Simulation summary

KPt2S3 (R-3m), F on S's site
functional: HSE06
transition level above valence band (+1/0): 0.93 eV
transition level below conduction band (+1/0): 1.18 eV
transition level above valence band (0/-1): 1.64 eV
transition level below conduction band (0/-1): 0.47 eV